Calculations on Au1 Mg1 Mn2 N1 [P4/mmm, tetragonal] with r²SCAN yield a ħω_p (intraband, unscreened) of 5.24 eV, a smallest eigenvalue of the unscreened plasma frequency tensor of 4.98 eV, a ħω of the lowest plasmon of 8.91 eV, a quasi-static Q_LSPR (−ε1/ε2) at 633 nm of 0.02, a fraction of incident sunlight absorbed by an opaque specimen of 44 % and a T_lum (film thickness 10 nm) of 37 %.

Calculations on B4 Cr3 Ta2 [P21/c, monoclinic] with r²SCAN yield a ħω_p (intraband, unscreened) of 3.20 eV, a smallest eigenvalue of the unscreened plasma frequency tensor of 2.95 eV, a fraction of incident sunlight absorbed by an opaque specimen of 42 %, a T_lum (film thickness 10 nm) of 24 %, a hyperbolic bandwidth of 0.00 eV and a mean imaginary part of the interband dielectric function from 800 to 2500 nm of 47.

With r2SCAN+rVV10, we obtain for Bi3 Pd2 Sr2 [Cmcm, orthorhombic] a ħω_p (intraband, unscreened) of 2.72 eV, a smallest eigenvalue of the unscreened plasma frequency tensor of 1.98 eV, a ħω of the lowest plasmon of 12.22 eV, a quasi-static Q_LSPR (−ε1/ε2) at 633 nm of 0.29, a fraction of incident sunlight absorbed by an opaque specimen of 46 % and a T_lum (film thickness 10 nm) of 38 %.

With r2SCAN+rVV10, we obtain for Ca3 Sb2 Y1 [Immm, orthorhombic] a ħω_p (intraband, unscreened) of 2.26 eV, a smallest eigenvalue of the unscreened plasma frequency tensor of 0.82 eV, a ħω of the lowest plasmon of 12.24 eV, a fraction of incident sunlight absorbed by an opaque specimen of 67 %, a T_lum (film thickness 10 nm) of 46 % and a hyperbolic bandwidth of 0.00 eV.